When ZrTaSnSe$_{6}$ (space group P3m1, #156) is calculated with rVV10, the cell volume is 227.7 Å³ and the number of formula units Z is 1.
When Cu$_{2}$AuAl$_{3}$O$_{6}$ (space group P$\bar{3}$m1, #164) is calculated with DFT (r2SCAN), the cell volume (12 atoms) is 123.8 Å³.
When GdBi$_{7}$MnGe$_{7}$Te$_{20}$ (space group Cm, #8) is calculated with r²SCAN+rVV10, the cell volume is 2241 Å³ and the number of formula units Z is 2.
We ran DFT (PBE) on ScInAl2O6 (space group R3) and found that its cell volume (hexagonal axes, 30 atoms) is 309.7 Å³.
When TaNbWRu (space group F$\bar{4}$3m, #216) is calculated with PET-MAD-S 1.6 (machine-learned potential), the cell volume (Z = 4) is 261.2 Å³.
We ran PET-OMat-S (machine-learned potential) on La$_{2}$Zn$_{3}$Al$_{6}$ (space group P$\bar{6}$2m, #189) and found that its cell volume is 224.9 Å³, its number of atoms in the cell is 11 and its volume per atom is 20.44 Å³.
When KAgGeCl$_{6}$ (space group F$\bar{4}$3m, #216) is calculated with DFT (r2SCAN), the cell volume (Z = 4) is 870.2 Å³.
We ran optB88-vdW on NaAg$_{3}$HfS$_{4}$ (space group P$\bar{4}$3m, #215) and found that its cell volume is 232.9 Å³ and its number of formula units Z is 1.